First-principles data

When Ti3Al5 (Cmmm) is calculated with DFT-r2SCAN, the spontaneous magnetization is 0.074 T and the degree of spin polarisation at the Fermi energy is -29 %.